Computed values

According to GGA-PBEsol, SiTaC2 (space group R-3m) has a cell volume V (hexagonal axes) of 116.2 Å³ and a number of formula units Z of 3.